We ran rVV10 on Hf2S3Te (P3m1) and found that its cell volume per atom is 24.7 Å³ per atom.

We ran GGA-PBEsol on Mn$_{2}$PdGe (P4/mmm) and found that its lowest zone-center optical phonon frequency (negative if imaginary) is 145.9 1/cm.

We ran r²SCAN on HfGe (P6$_{3}$/mmc) and found that its Hf-site V$_{zz}$ is -6.44 ×10²¹ V/m², its hafnium electric field gradient (EFG) asymmetry parameter is 0.00, its magnitude of e²qQ/h at the Hf site is 525 MHz, its highest nuclear quadrupole resonance frequency of hafnium is 112 MHz, its Ge-site V$_{zz}$ is 13.7 ×10²¹ V/m² and its germanium electric field gradient (EFG) asymmetry parameter is 0.00.

When Ag$_{2}$HgGeSe$_{2}$S$_{2}$ (Pc) is calculated with r²SCAN, the crystal density is 5.97 g/cc, the decomposition energy (negative if stable) is 9 meV per atom and the energy of cohesion is 2.89 eV per atom.

When Ca2TaN3 (Cmc21) is calculated with HSE, the ε$_{∞}$ is 4.75, the n is 2.18, the optical anisotropy Δn is 0.061, the R (below E$_{g}$) is 0.138 and the electronic polarizability α$_{e}$ is 12.9 Å³ per formula unit.

We ran r²SCAN on Sr$_{2}$Ge (P6$_{3}$/mmc) and found that its CIELAB lightness is 75, its CIELAB a* is -1, its CIELAB b* is -3 and its CIELAB chroma is 3.

We ran r2SCAN+rVV10 with HSE06 band edges on cubic NaCl(110) grown on orthorhombic CaBr$_{2}$(010) and found that its E$_{v}$(film) - E$_{v}$(substrate) is -1.64 eV and its E$_{c}$(film) - E$_{c}$(substrate) is -0.841 eV.

We ran r2SCAN+rVV10 on TaOBrCl$_{2}$ (C2/m) and found that its E_above_hull is 0.0 meV per atom, its energy of cohesion is 5.00 eV per atom, its crystal density is 4.86 g/cc and its E$_{form}$ (SOC) is -1.936 eV per atom.

When Zr6C3ON2 (C2/m) is calculated with r²SCAN, the wavelength at the reflectance minimum is 460 nm and the dip reflectance is 19 %.

When delta-WN (P$\bar{6}$m2) is calculated with vdW-DF3-opt2, the N(E) within ~0.2 eV of E$_{F}$ is 0.509 states/eV per atom and the mean carrier speed at the Fermi energy is 7.158 10⁵ m/s.

We ran PBEsol+SOC on cubic CaFeO$_{3}$ (using the SrFeO$_{3}$ cell parameters) and found that its magnetic moment is 0.70 Bohr magnetons per atom.

When Mg$_{2}$HgZnS$_{4}$ (I$\bar{4}$2m) (T = 300 K) is calculated with r²SCAN, the phonon thermal conductivity along the a axis is 4.5 W/(m K), the phonon thermal conductivity along b is 4.5 W/(m K) and the κ$_{lat}$ (c axis) is 2.9 W/(m K).

When MgZn(SO4)2 (P21/c) is calculated with r²SCAN, the Pugh ratio (K/G) is 1.74, the longitudinal elastic wave velocity (v$_{l}$) is 6.28 km/s, the transverse sound velocity is 3.58 km/s, the average speed of sound is 3.98 km/s, the Debye temperature T$_{D}$ is 526 K and the κ$_{min}$ is 1.5 W/(m K).

We ran r2SCAN+rVV10 with HSE06 band edges on interstitial H in Ag2GeTe2S (Cmc21) and found that its zero-phonon line energy E$_{ZPL}$ for capture of a hole by the defect with charge 0 is 0.43 eV and its classical hole capture barrier (q = 0) is 0.01 eV.

We ran r²SCAN on Mg$_{4}$Ag$_{3}$Bi (R$\bar{3}$m) and found that its Fermi-level density of states g(E$_{F}$) in the presence of SOC is 0.28 per eV per atom.

When Tl$_{2}$Ag$_{2}$TiSe$_{4}$ (C222) is calculated with r2SCAN+rVV10, the electron density-of-states effective mass is 2.7 m0, the N$_{C}$ (300 K) is 1.1e+20 per cm³, the splitting between the lowest and second-lowest conduction bands is 0.08 eV, the m$_{h}$ is 0.59 m0, the hole density-of-states effective mass is 1.7 m0 and the hole effective density of states (Nv) at 300 K is 5.7e+19 per cm³.

When FeTiWO$_{6}$ (P4$_{2}$nm) is calculated with r2SCAN+U, the number of 2p electrons per oxygen atom in filled states is 4.9 and the VBM-referenced center of mass of the occupied O 2p partial DOS is -4.08 eV.

We ran r2SCAN+D3(BJ) on Ta2PdS6 (C2/m) (+1% biaxial strain in the (100) plane) and found that its maximum first-shell bond length around sulfur is 2.604 Å and its strain perpendicular to the (100) plane is -0.546 %.

When C$_{7}$H$_{6}$BNO$_{2}$ (P2$_{1}$/c) is calculated with r2SCAN+rVV10, the number of 2p electrons per oxygen atom in filled states is 4.9, the VBM-referenced center of mass of the occupied O 2p partial DOS is -3.90 eV, the number of 2p electrons per nitrogen atom in filled states is 3.6 and the VBM-referenced center of mass of the occupied N 2p partial DOS is -3.33 eV.

We ran r2SCAN+rVV10 on the ordered AgI$_{1.5}$Br$_{0.5}$(010) surface (P$\bar{1}$) and found that its surface energy is 0.18 J m⁻².

We ran r2SCAN+rVV10 on melt-quenched amorphous 66.7SiO$_{2}$–13B$_{2}$O$_{3}$–20.3TiO$_{2}$ (mol%) (remark: a learned potential made the glass; this method failed its lab check; its conductivities tend to be low) and found that its Allen–Feldman (AF) thermal conductivity at T = 300 K is 0.780 W/(m K) and its thermal diffusivity D at T = 300 K is 0.463 mm²/s.

When a H interstitial ($\mathrm{H_{i}}$) in Mg$_{4}$TeSe$_{2}$S (P$\bar{4}$m2) (at the allowed chemical potentials that minimize its formation energy) is calculated with r2SCAN+rVV10 with HSE06 band edges, the formation energy ΔE$_{f}$ with the Fermi level at the center of the bandgap is 1.64 eV.

When Mn$_{13}$Si$_{2}$ (P$\bar{1}$) is calculated with r²SCAN, the crystal density is 6.50 g/cc.

We ran r²SCAN on CaPdGe (Pnma) and found that its ΔH$_{f}$ is -0.81 eV per atom.